Computed values

r²SCAN predicts that VMnAs2 [Pnnm, No. 58] has an elastic stiffness constant C11 of 131 GPa, an elastic stiffness constant C12 of 38.3 GPa, an elastic stiffness constant C13 of 51.4 GPa, an elastic stiffness constant C22 of 150 GPa, an elastic stiffness constant C23 of 56.1 GPa and an elastic stiffness constant C33 of 151 GPa. r²SCAN gives Sr2MnPd3Ge4 [P-4m2, No. 115] a bulk modulus B0 of 85 GPa. HSE gives Ba3GaAs3 [Pnma] a calculated band gap of 0.9 eV. r²SCAN gives ordered MgS0.2Te0.8 [I-4m2, No. 119] a volume per atom of 31 Å³/atom. r²SCAN+rVV10 predicts that K3Ba2NpS6 [C2/m] has a ⟨V_Bader⟩(K) of 22.3 Å3, a ⟨V_Bader⟩(Ba) of 27.5 Å3, a ⟨V_Bader⟩(Np) of 18.5 Å3 and a ⟨V_Bader⟩(S) of 36.3 Å3. r²SCAN gives a pair of Cu_Si and Si_Cu antisite defects in Cu5Si2S7 [Cc, No. 9] (charge: 0) a formation energy of a pair of neighbouring anti-site defects of 1.37 eV. HSE06 + SOC predicts that electron carriers in Rb2Si4O9 [P63/m, No. 176] has a S at carrier concentration 1e+18 cm⁻³ and T = 600 K of -476 uV/K, a S at carrier concentration 1e+19 cm⁻³ and T = 600 K of -280 uV/K and a S at carrier concentration 1e+20 cm⁻³ and T = 600 K of -110 uV/K. r²SCAN predicts that BaYb2Mo4O16 [C2/c, No. 15] has an energy above the convex hull of 0.0 meV/atom, an energy of cohesion of 5.85 eV atom⁻¹, a theoretical density of 5.97 g/cm^3 and a DFT+SOC formation energy of -2.641 eV atom⁻¹. HSE06 + SOC gives hole transport in Ca2SiB2O7 [P-421m, No. 113] (remark: The holes are so heavy that they may hop rather than move in bands, which the calculation assumes) a S at carrier concentration 1e+18 cm⁻³ and T = 600 K of 859 uV/K, a S at carrier concentration 1e+19 cm⁻³ and T = 600 K of 661 uV/K, a S at carrier concentration 1e+20 cm⁻³ and T = 600 K of 462 uV/K and a S at carrier concentration 1e+21 cm⁻³ and T = 600 K of 264 uV/K. LAK predicts that Ag4CuNiSn2 [Pm, No. 6] (+1% axial strain in the [100] direction) has an electronic DOS in a window of about ±0.2 eV centered on the Fermi energy of 0.327 states/eV per atom. r²SCAN+U predicts that quadruple perovskite LaCu3Mn4O12 has an imaginary dielectric function ε2 (interband only) at 0.5 eV of 4.8, an imaginary dielectric function ε2 (interband only) at 0.75 eV of 2.0, an imaginary dielectric function ε2 (interband only) at 1 eV of 1.5, an imaginary dielectric function ε2 (interband only) at 1.25 eV of 1.5, an imaginary dielectric function ε2 (interband only) at 1.5 eV of 4.7 and an imaginary dielectric function ε2 (interband only) at 2 eV of 2.7. r²SCAN+SOC gives ordered Ag3In0.5Al0.5 [P4/mmm, No. 123] an electronic DOS in a window of about ±0.4 eV centered on the Fermi energy of 0.293 states/eV per atom. r²SCAN+rVV10 predicts that EuAl2Se4 [Cccm, No. 66] has a per-axis rms displacement of Eu atoms from equilibrium at 298 K of 0.115 Å, a per-axis rms displacement of Al atoms from equilibrium at 298 K of 0.101 Å and a per-axis rms displacement of Se atoms from equilibrium at 298 K of 0.102 Å. r²SCAN shifted to the HSE06 gap + SOC predicts that Zr3Ni3Bi4 [I-43d, No. 220] has a long-wavelength limit of the optical refractive index n∞ of 5.77, an electronic dielectric constant of 33.3, a n(589 nm) of 4.65, an optical absorption edge at 1 μm⁻¹ (direct transitions only) of 0.74 eV, a calculated E_onset − Eg of 0.25 eV and an optical absorption edge at 10 μm⁻¹ (direct transitions only) of 0.99 eV. r²SCAN gives Y2MgRu [P4/mmm] an elastic stiffness constant C11 of 141 GPa, an elastic stiffness constant C12 of 28.2 GPa, an elastic stiffness constant C13 of 42.0 GPa, an elastic stiffness constant C33 of 57.3 GPa, an elastic stiffness constant C44 of 35.2 GPa and an elastic stiffness constant C66 of 15.3 GPa. r²SCAN+rVV10 gives neutral Vac_Cl in tritellurium dichloride [P21/c, No. 14] (in the chlorine-rich limit, 4e position at fractional coordinates 0.22, 0.51, 0.67) a formation enthalpy of 2.0 eV. r²SCAN+rVV10 shifted to the HSE06 gap gives metatelluric acid [Pc, No. 7] an optical absorption edge at 1 μm⁻¹ (direct transitions only) of 4.37 eV, a calculated E_onset − Eg of 0.56 eV, an optical absorption edge at 10 μm⁻¹ (direct transitions only) of 4.88 eV, a direct absorption coefficient at 589 nm of 0.00 per μm and a limiting efficiency of a 0.5-micrometre-thick solar cell based on the direct absorption spectrum of 0.0 %. r²SCAN+rVV10 gives Rb2Pb2PaS6 [C2/m, No. 12] a formation enthalpy of -1.2 eV atom⁻¹. r²SCAN+rVV10 predicts that K2LiNp2S6 [C2/m, No. 12] has a S 3p-band center vs. VBM (occupied states) of -2.09 eV. HSE predicts that NaInSnS4 [I-4, No. 82] has a calculated Eg^dir of 3.18 eV, a calculated Eg (with SOC) of 3.17 eV and a calculated spin-orbit-corrected direct band-gap energy of 3.17 eV. When NaInSnS4 (hexagonal) is measured, the band gap is 2.4 eV. r²SCAN+rVV10 gives KAg2TaSe4 [Ama2, No. 40] a principal component of the electric field gradient at the potassium site of -0.93 ×10²¹ V/m², a potassium electric field gradient (EFG) asymmetry parameter of 0.63, an unsigned quadrupole coupling constant (QCC) of K of 1.36 MHz, a highest K NQR frequency of 0.722 MHz, a principal component of the electric field gradient at the tantalum site of -4.51 ×10²¹ V/m² and a tantalum electric field gradient (EFG) asymmetry parameter of 0.10. r²SCAN gives Rb7Ti8O20 [P21/m, No. 11] a volume per atom of 17 Å³/atom. r²SCAN gives Ba2WO3F4 [Cc] (at 300 K) a phononic part of the thermal conductivity for heat flow along the crystallographic a axis of 1.3 W/m·K, a phonon thermal conductivity along b of 1.0 W/m·K and a lattice thermal conductivity κl in the c direction of 1.9 W/m·K. r²SCAN predicts that Cu3Al [P63/mmc, No. 194] has a bulk modulus B0 of 152 GPa.